Calculated properties

| crystal | symmetry | case | method | remark | result |
|---|---|---|---|---|---|
| SrMgZnSn2 | I-4m2 | - | r²SCAN | - | ⟨q_Bader⟩(Sr) 1.41 e; ⟨q_Bader⟩(Mg) 1.50 e; ⟨q_Bader⟩(Zn) -0.11 e; ⟨q_Bader⟩(Sn) -1.40 e |
| TiNiAl | P-62m | - | r²SCAN | - | mean Bader atomic volume of titanium 10.5 Å3; mean Bader atomic volume of nickel 22.3 Å3; mean Bader atomic volume of aluminum 8.8 Å3 |
| SrCa2LaCo | P4/mmm | - | r2SCAN + spin-orbit coupling | - | Co orbital moment for magnetization along the c axis 0.060 μB; orbital moment of Co for a-axis magnetisation 0.040 μB |
| amorphous La2O3 | - | Pt_{i} center, site-averaged, E_F at VBM, μ_Pt from fcc Pt | r²SCAN | the same calculation in HSE06 failed its lab check; a learned potential made the glass | defect formation energy (q = +4) -2.57 eV; defect formation energy (q = +3) -2.24 eV; defect formation energy (q = +2) -1.85 eV; defect formation energy (q = +1) 0.02 eV; defect formation energy (q = 0) 0.97 eV; defect formation energy (q = -1) 4.10 eV |
| Zr2MnFe3 | R-3m | - | PBEsol+DMFT at 600 K with a fixed double counting | - | DMFT magnetic-ion character of the band-edge states (lesser of the two edge values, 0 if there is no gap or a broad band defines it) 0.00 %; mean long-time local moment on manganese in dynamical mean-field theory 1.77 μB |
| LaRhIr2B | P4/mmm | - | r²SCAN | - | bulk elastic modulus 199 GPa |
| NiSeO4 | Cmcm | - | r2SCAN+U | - | net magnetization 0.00 μ_B/atom |
| RbGdW2O8 | C2/c | - | r2SCAN shifted to the HSE06 gap | - | refractive index at 589 nm at 61° to the c axis 2.08; index of refraction at 21° to the a-axis for a wavelength of 589 nm 2.13; refractive index at 589 nm for light polarized along b 2.14 |
| Fe3Pd3PtNi2 | Cm | - | PBEsol+DMFT | - | max. long-lived d moment (PM state) 2.824 μB; largest equal-time local magnetic moment of any d shell 2.968 μB |
| TiSn2 | Fddd | - | r²SCAN | - | calculated band gap including spin-orbit coupling 0.00 eV |
| VCr2Ni9 | P4/mmm | - | r²SCAN | - | DOS at the Fermi level 0.62 per eV per atom |
| AlN | F-43m | - | PBEsol, with HSE06's band energies | - | percentage of n-type resistivity due to acoustic-phonon scattering, rounded to the nearest 5% 65 %; electron transport relaxation time τ_e 120 fs; μ_n from full matrix elements, maximum over axes 590 cm² V⁻¹ s⁻¹; thermopower magnitude at an electron density of 10¹⁸ cm⁻³ from the same model 430 μV K⁻¹; electron density-of-states effective mass (HSE06) 0.77 m0; acoustic scattering fraction of the p-type resistivity ρ_ac/ρ (nearest 5%) 80 % |
| bixbyite In2O3 | - | F_{i}–Si_{In} complex | r²SCAN | the host may rearrange around Si_In–F_i(+1); Si_In–F_i(0) is lower with its parts further apart; Si_In–F_i can rearrange into a lower defect | (+/0) thermodynamic transition level above the valence band edge 0.93 eV |
| Sr2Ni4SnSb3 | P-4m2 | - | r²SCAN | - | Sr 4d PDOS at E_F (states/eV/Sr atom) 0.36; Ni 3d PDOS at E_F (states/eV/Ni atom) 0.64; Sn 5s PDOS at E_F (states/eV/Sn atom) 0.097; Sn 5p PDOS at E_F (states/eV/Sn atom) 0.31; Sb 5s PDOS at E_F (states/eV/Sb atom) 0.044; Sb 5p PDOS at E_F (states/eV/Sb atom) 0.40 |
| SrCaOTe | P4/nmm | - | r²SCAN | - | 2p orbital population per O atom (occupied states) 5.4; occupied O 2p band centre relative to the VBM -1.98 eV; 5s orbital population per Te atom (occupied states) 1.8; occupied Te 5s band centre relative to the VBM -9.68 eV; 5p orbital population per Te atom (occupied states) 5.4; occupied Te 5p band centre relative to the VBM -1.23 eV |
| Hg2MgZnSe4 | Ama2 | - | GLLB-SC | - | m_e* 0.06 m0 |